At the r2SCAN level, LiKSO4 (space group Pna2_1) shows an enthalpy of formation of -2.05 eV atom⁻¹.
At the r2SCAN level, Co5CuSe8 (space group F-43m) shows an enthalpy of formation of -0.35 eV atom⁻¹.
According to r2SCAN, Ca3In2Ge3 (space group Pnma) has an enthalpy of formation of -0.60 eV atom⁻¹.
At the r2SCAN level, AlIn4PSb4 (space group R3m) shows an enthalpy of formation of -0.21 eV atom⁻¹.
According to r2SCAN, Ga4Ti2Sc (space group I4/mmm) has an enthalpy of formation of -0.58 eV atom⁻¹.
At the HSE06+D3(BJ) level, W3TaS3Se5 (space group P3m1) (remark: doubtful: it includes the strain energy of another functional's geometry) shows an enthalpy of formation of -0.79 eV atom⁻¹.
At the HSE06, corrected for spin-orbit coupling level, beta-GeTe shows an enthalpy of formation of -0.02 eV atom⁻¹. Experiment gives GeTe (R3m) a formation enthalpy of -33.5 kJ/mol.
At the HSE06 level, TaW2Mo2C5 (space group P3m1) (remark: doubtful: it includes the strain energy of another functional's geometry) shows an enthalpy of formation of -0.21 eV atom⁻¹.
At the r2SCAN level, Pd5Li6As (space group P2/m) shows an enthalpy of formation of -0.49 eV atom⁻¹.
According to r2SCAN, Cu2CaSrAs2 (space group P-3m1) has an enthalpy of formation of -0.94 eV atom⁻¹.
According to HSE06, Pt2NbCd (space group P4/mmm) has an enthalpy of formation of -0.66 eV atom⁻¹.
According to MACE-MPA-0 (a learned potential that was trained on PBE), at its own relaxed structure and not DFT's, In3Tm (space group Pm-3m) has an enthalpy of formation of -0.38 eV atom⁻¹.
At the r2SCAN+rVV10 level, VTe2 (space group C2/m) shows an enthalpy of formation of -0.45 eV atom⁻¹.
At the BEEF-vdW level, HgPbSeTe (space group P3m1) shows an enthalpy of formation of -0.16 eV atom⁻¹.
According to LDA, PtTiS2Se2 (space group P-3m1) has an enthalpy of formation of -0.85 eV atom⁻¹.
According to optB88-vdW, CaGaAl (space group P63/mmc) (remark: doubtful: it includes the strain energy of another functional's geometry) has an enthalpy of formation of -0.47 eV atom⁻¹.
At the r2SCAN level, Sn4InBa (space group F-43m) shows an enthalpy of formation of -0.23 eV atom⁻¹.
At the r2SCAN level, MgCuNaS2 (space group P2/c) shows an enthalpy of formation of -1.09 eV atom⁻¹.
At the r2SCAN level, Al2Au5Y (space group I4/mmm) shows an enthalpy of formation of -0.51 eV atom⁻¹.
According to r2SCAN, BaSc2Sn2O (space group P4/mmm) has an enthalpy of formation of -1.55 eV atom⁻¹.
According to PET-OMat-S (machine-learned potential), AuBiIn (space group F-43m) has an enthalpy of formation of -0.09 eV atom⁻¹.
At the HSE06 level, AlScCO (space group R-3m) shows an enthalpy of formation of -1.87 eV atom⁻¹.
At the r2SCAN level, Sc5BSe4 (space group I4/m) shows an enthalpy of formation of -1.63 eV atom⁻¹.
According to r2SCAN, SnAgCsCl6 (space group P312) has an enthalpy of formation of -1.33 eV atom⁻¹.
At the r2SCAN level, Zn2Cu3Pt3 (space group Pmmm) shows an enthalpy of formation of -0.37 eV atom⁻¹.
At the r2SCAN level, AlNiTa4 (space group P4/mcc) shows an enthalpy of formation of -0.23 eV atom⁻¹.
At the r2SCAN level, Rb2CoRh2S4 (space group Fmmm) shows an enthalpy of formation of -0.85 eV atom⁻¹.
According to MACE-MPA-0 (machine-learned potential), NbTiPbBaO6 (space group I4/mmm) has an enthalpy of formation of -2.67 eV atom⁻¹.
According to r2SCAN, Al5Ni2Ta (space group I4/mmm) has an enthalpy of formation of -0.50 eV atom⁻¹.
At the r2SCAN+rVV10 level, L12 Rh3Zr shows an enthalpy of formation of -0.74 eV atom⁻¹.
According to r2SCAN+rVV10, MgAg2SiTe4 (space group I-42m) has an enthalpy of formation of -0.29 eV atom⁻¹.
At the r2SCAN+rVV10 level, AuCsI2 (space group C2/m) shows an enthalpy of formation of -0.86 eV atom⁻¹.